Simulation summary

compound & symmetry & theory & remark & intrinsic Seebeck coefficient along the a axis at 900 K [uV/K] & S$_{b}$ (undoped, 900 K) [uV/K] & Seebeck coefficient S$_{c}$ of the undoped material at 600 K [uV/K] & Seebeck coefficient S$_{c}$ of the undoped material at 900 K [uV/K] \\
\hline
calcium tin fluoride Ca$_{3}$SnF$_{2}$ & Cmcm, No. 63 & r²SCAN + SOC & The undoped crystal's own electrons and holes change the coefficient by 10 μV/K or more up to 10¹⁸ per cm³ at 900 K, and the second set's often at heavier doping and lower temperature too. Those values hang on the gap, and on giving electrons and holes the same relaxation time. r2SCAN usually makes a gap too narrow. HSE06 gives these bands a gap of 1.39 eV & -138 & -386 & -941 & -597 \\